First-principles data

* HfZr3O [Pm-3m]: GGA-PBEsol cell volume (Z = 1) 90.19 Å³
* Cd3SSe2 [P3m1, trigonal]: r²SCAN unit cell volume (Z = 2) 332.9 Å³
* GeSiO4 [Cmmm, orthorhombic]: r²SCAN cell volume V 102.3 Å³, number of formula units Z 2, volume per atom 8.528 Å³
* TaVCu6Zn4 [I4/mmm, tetragonal]: HISS (remark: doubtful: it relaxed to a cell whose proportions differ from the given one's by over 8%) cell volume (Z = 2) 315.3 Å³
* β-pyrochlore CsOs2O6: HSEsol cell volume (72 atoms) 1021 Å³
* Li2TiV2S6 [C2/m, monoclinic]: r²SCAN unit cell volume (22 atoms) 378.0 Å³
* 3R-WS2: GFN1-xTB (tight binding) (remark: doubtful: it relaxed to a cell whose proportions differ from the given one's by over 8%) unit cell volume (hexagonal axes) 152.5 Å³, number of atoms in the cell 9
* BaSr2IF5 [P4/nmm, tetragonal]: r²SCAN volume of the unit cell 381.8 Å³, number of atoms in the cell 18